Compound & Space group & System & Theory & Work function [eV] \\
\hline
Ni$_{2}$Y$_{3}$La$_{2}$ & C2/m, no. 12 & (010) slab, terminated by Ni2Y3La2 over Ni2Y3La2 & r2SCAN & 3.00 \\
RuLa$_{5}$Te$_{2}$ & Pbam, no. 55 & (110) slab, terminated by Te over 2 La & r2SCAN+rVV10 & 2.94 \\